Calculated properties

Compound	Space group	Theory	Result
RaGa2Br6	R3	r2SCAN+rVV10	effective mass of holes in the a–b plane 8.7 mₑ; hole effective mass along the c axis 1.1 mₑ
CaLa2CoO6	P-1	r2SCAN+U	hole effective mass mh* at 11° from [010] 1.6 mₑ; effective mass of holes in a direction inclined at 20° to [01−1] 4.0 mₑ; effective hole mass mh along the reciprocal axis a* 16 mₑ
Na3CrN3	Cmc21	r²SCAN	hole effective mass along the c axis 2.0 mₑ; b-axis hole effective mass 2.0 mₑ; effective mass of holes in the a direction 37 mₑ
CaAu2F12	P-4m2	r2SCAN+rVV10	effective mass of holes in the a–b plane 5.5 mₑ; hole effective mass along the c axis 3.3 mₑ
CdZn2Te3	Cc	r2SCAN+rVV10	hole effective mass at 13° from the normal to the ab plane 0.48 mₑ; effective mass of holes at 13° to the a-axis 0.54 mₑ; b-axis hole effective mass 0.62 mₑ
Y2ZnPdO6	P21/c	r²SCAN	effective mass of holes at 22° to the bc-plane normal 2.1 mₑ; b-axis hole effective mass 2.3 mₑ; effective mass of holes in a direction inclined at 3° to [10−1] 3.3 mₑ
Ba2HoO3Cl	P4/nmm	r²SCAN	effective mass of holes in the a–b plane 1.1 mₑ
C15H15NO3S	P-1	r2SCAN+rVV10	hole effective mass mh* at 8° from [010] 4.8 mₑ; effective mass of holes at 14° to the a-axis 29 mₑ
GdCu2O4	C2/c	r²SCAN	b-axis hole effective mass 3.8 mₑ; effective mass of holes at 19° to the bc-plane normal 6.1 mₑ; hole effective mass mh* at 19° from [001] 12 mₑ
triclinic Mg2B2O5	-	r²SCAN	mh* (34° from b*) 3.2 mₑ; hole effective mass mh* at 38° from [001] 3.9 mₑ
Sn3O4	P21/c	r2SCAN+rVV10	b-axis hole effective mass 1.2 mₑ; effective mass of holes at 32° to the a-axis 1.7 mₑ; hole effective mass at 32° from the normal to the ab plane 2.1 mₑ
TlBa2LaCu2O7	Pmm2	r²SCAN	hole effective mass along the c axis 0.39 mₑ; effective mass of holes in the a direction 0.40 mₑ
CsCuS	Cmcm	r2SCAN+rVV10	hole effective mass along the c axis 0.24 mₑ; effective mass of holes in the a direction 5.3 mₑ; b-axis hole effective mass 38 mₑ
Cs3BaPb2F9	P-3m1	r²SCAN	effective mass of holes in the a–b plane 0.76 mₑ; hole effective mass along the c axis 1.1 mₑ
Ca5MnP4	Cm	r²SCAN	b-axis hole effective mass 0.62 mₑ; effective mass of holes in a direction inclined at 32° to [101] 3.0 mₑ; effective mass of holes in a direction inclined at 11° to [10−1] 7.3 mₑ
ordered InSe0.25S0.75	Pmn21	r2SCAN+rVV10	effective mass of holes in the a direction 0.73 mₑ; b-axis hole effective mass 1.0 mₑ; hole effective mass along the c axis 2.6 mₑ
Mg6Sn2Si	Immm	r²SCAN	effective mass of holes in the a direction 0.15 mₑ; b-axis hole effective mass 0.35 mₑ; hole effective mass along the c axis 1.4 mₑ
Ba4RhIr2O10	Cmc21	r²SCAN	effective mass of holes in the a direction 3.6 mₑ; hole effective mass along the c axis 5.2 mₑ; b-axis hole effective mass 22 mₑ
Tl2ZnPdF6	P4/mmm	r²SCAN	effective mass of holes in the a–b plane 0.53 mₑ
RbNbO3	P4mm	r²SCAN	effective mass of holes in the a–b plane 1.1 mₑ
KMnInBr4	P21/m	r2SCAN+U+rVV10	hole effective mass at 4° from the normal to the ab plane 1.6 mₑ; b-axis hole effective mass 2.7 mₑ; effective mass of holes at 4° to the a-axis 3.9 mₑ
Pb4Zr3TiO12	Pm	r²SCAN	b-axis hole effective mass 0.62 mₑ; hole effective mass at 4° from the normal to the ab plane 0.69 mₑ; effective mass of holes at 4° to the a-axis 1.5 mₑ
RbBeH3	P21/c	r²SCAN	hole effective mass along the c axis 0.82 mₑ; b-axis hole effective mass 1.6 mₑ; effective hole mass mh along the reciprocal axis a* 3.2 mₑ
BaNiIrO6	P312	r2SCAN+U	effective mass of holes in the a–b plane 22 mₑ; hole effective mass along the c axis 11 mₑ